According to HSE, Al4GaN5 (I-4m2, no. 119) has a net spin moment of 0.00 Bohr magnetons per atom.
According to r²SCAN, AgIr3La6 (P2_1/m, no. 11) has a Fermi-level density of states of 0.65 per eV per atom.